Cd2ZnS2Te (space group Imm2, orthorhombic)
functional: GGA-PBEsol
remark: doubtful
mh* (harmonic average over directions): 0.192 mₑ